compound & space group & method & highest phonon frequency at q = 0 for the cell used in the calculation [cm-1] & E_mix (ref. LaGaSe2 and LaGaTe2, both Pmc21) [meV/atom] \\
\hline
LaGaTeSe & Pmc2_1, no. 26 & DFT-HSE06 & 206.5 & -1.316 \\